We ran r2SCAN+rVV10 on Nb3B2(111) on a Nb3Si2(100) substrate and found that its work of separation is 4.38 J/m², its shortest distance across is 2.08 Å and its contact potential is 1.44 eV.
When α-Al2O3 (T/K = 300) is calculated with DFT-r2SCAN, the cubic forces at classical thermal displacements percent of harmonic is 10, the four phonon percent of heat carrying phonons scattering is 3 and the tunnelling percent of conductivity is 2.
When Ni3Ti3Te2O16 (Cm, no. 8) is calculated with r2SCAN+U, the volume is 11 Å³ per atom.
We ran DFT-r2SCAN on CaMg2In8 (C2/m, no. 12) and found that its width of hyperbolic range is 0.00 eV and its mean interband ε2 from 800 to 2500 nm is 86.
When K2InVBr6 (P-1) is calculated with r2SCAN+U+rVV10, the energy above hull is 122 meV/atom and the density is 3.74 g/cm³.
We ran r2SCAN+U on CaCmV2O6 (Pc, no. 7) and found that its net moment is 4 μB per formula unit and its magnetisation is 0.41 T.
We ran DFT-r2SCAN on Sr3Lu2Fe2Nb2As2N6S (I4mm, no. 107) and found that its formation energy is -1.3 eV per atom.
When MnCo2In (Fm-3m, no. 225) is calculated with DFT-r2SCAN, the volume is 14 Å³ per atom.
We ran HSE06 with spin–orbit coupling on Ag2ZnGeTe4 (I-4, no. 82) and found that its undoped conductivity over relaxation time (a, 600 K) is 0.0026 ×10¹⁸ per Ω m s, its undoped conductivity over relaxation time (a, 900 K) is 0.059 ×10¹⁸ per Ω m s, its undoped conductivity over relaxation time (c, 600 K) is 0.0026 ×10¹⁸ per Ω m s and its undoped conductivity over relaxation time (c, 900 K) is 0.053 ×10¹⁸ per Ω m s.
When AlTaO4 (I41/a, no. 88) is calculated with DFT-r2SCAN, the density is 7.858 g/cm³, the mean distance to the nearest neighbour is 1.817 Å, the lattice constant a is 4.763 Å, the lattice constant c is 10.13 Å and the mean distance from the Al site to its 8 nearest neighbours is 2.212 Å. Experiment gives AlTaO4 (alumotantite, Pbcn) a density of 7.47 g/cm³.
When Mn2AlO2F3 (Pc, no. 7) is calculated with r2SCAN+U, the formation energy is -2.9 eV per atom.
We ran DFT-r2SCAN on TiWB3 (Cmcm, no. 63) and found that its mean Bader basin volume (Ti) is 8.2 Å³, its mean Bader basin volume (W) is 13.0 Å³ and its mean Bader basin volume (B) is 8.3 Å³.